Simulation summary

Within r²SCAN, Cu₂Au₆Ga in P4₂/mnm, tetragonal is found to have an unscreened Drude plasma energy of 6.64 eV, a minimum principal-axis bare plasma energy ħω_p,min of 6.21 eV, a negative of the ratio of the real to the imaginary part of the permittivity at 633 nm of 2.2, a total solar absorptance of an opaque surface of 23 %, a luminous transmittance T_lum for a 10 nm thin film of 45 % and a width of the hyperbolic region of 0.00 eV.
Hole transport in BaSi₂B₂O₈ in Pnma, orthorhombic was studied in HSE06 + SOC (remark: The holes are so heavy that they may hop rather than move in bands, which the calculation assumes), where its S (300 K, doping 1e+18 cm⁻³) equals 761 μV/K, its S (300 K, doping 1e+19 cm⁻³) equals 563 μV/K, its S (300 K, doping 1e+20 cm⁻³) equals 364 μV/K and its S (300 K, doping 1e+21 cm⁻³) equals 162 μV/K.